Computed values

With SevenNet-0 (machine-learned potential), we obtain for C4SiTa2Ti (#156) a unit-cell volume (8 atoms) of 102.8 Å³. Calculations on AgInSe2 (Fdd2) with PET-OMat-S (machine-learned potential) yield a unit-cell volume (32 atoms) of 927.2 Å³. With r²SCAN, we obtain for GeSbZr (#129) a unit-cell volume of 127.2 Å³ and a number of formula units Z of 2. Calculations on IrPt7Si8 (#6) with PBE yield a unit-cell volume of 243.5 Å³ and a number of formula units Z of 1. Calculations on GeHg4S6 (#9) with r2SCAN+rVV10 yield a unit-cell volume (Z = 4) of 1039 Å³. Calculations on Cd3Mg3SSe5 (#8) with HSE06 yield a unit-cell volume (Z = 2) of 648.6 Å³. Calculations on Ge4Mn3Pd (#146) with r²SCAN yield a unit-cell volume (hexagonal axes) of 355.4 Å³, a number of formula units Z of 3 and a volume per atom of 14.81 Å³. Calculations on CO7Ta2 (#2) with r2SCAN+rVV10 yield a unit-cell volume of 972.0 Å³, a number of atoms in the cell of 80 and a volume per atom of 12.15 Å³. Calculations on BrIPb (#11) with r2SCAN+rVV10 yield a unit-cell volume of 237.0 Å³, a number of formula units Z of 2 and a volume per atom of 39.50 Å³. Calculations on Cl6GeScTl (#149) with LDA yield a unit-cell volume (9 atoms) of 240.9 Å³. Calculations on CsLuRb2Te3 (#12) with r2SCAN+rVV10 yield a unit-cell volume (Z = 4) of 1359 Å³. Calculations on AlIr4Pt8TaTi2 (#42) with MACE-MPA-0 (machine-learned potential) yield a unit-cell volume (Z = 4) of 966.2 Å³. With PBEsol, we obtain for H4IK5 (#71) a unit-cell volume of 553.6 Å³ and a number of atoms in the cell of 20. Calculations on CsO4VZn (#33) with PBE+U yield a unit-cell volume (Z = 4) of 544.6 Å³. With PBEsol, we obtain for UAsTe (P4/nmm) a unit-cell volume (Z = 2) of 143.4 Å³. Calculations on VSnS4 (P2/m) with PBE+D3(BJ) yield a unit-cell volume (Z = 1) of 116.9 Å³ and a volume per atom of 19.48 Å³. With PBE+D3(BJ), we obtain for BiSbSe2Te (#160) a unit-cell volume (hexagonal axes, 15 atoms) of 433.2 Å³ and a volume per atom of 28.88 Å³. Calculations on ScAuZnAl (F-43m) with TM yield a unit-cell volume (16 atoms) of 266.0 Å³ and a volume per atom of 16.63 Å³. Calculations on S3SeZn4 (#156) with PBEsol yield a unit-cell volume (8 atoms) of 160.1 Å³. Calculations on reidite (O4SiZr) (#88) with rigid-ion Morse (force field) yield a unit-cell volume of 238.4 Å³, a number of atoms in the cell of 24 and a volume per atom of 9.935 Å³. Calculations on GeN4SiSn (#11) with r2SCAN+D3(BJ) yield a unit-cell volume of 180.2 Å³, a number of atoms in the cell of 14 and a volume per atom of 12.87 Å³. Calculations on ClNOs2P2 (#7) with LDA yield a unit-cell volume (12 atoms) of 163.7 Å³ and a volume per atom of 13.64 Å³. Calculations on Ba12Lu22AgScO48 (Pm) with r²SCAN yield a unit-cell volume (84 atoms) of 1253 Å³. Calculations on TlV3O8 (Cmcm) with r²SCAN yield a unit-cell volume (Z = 4) of 636.5 Å³.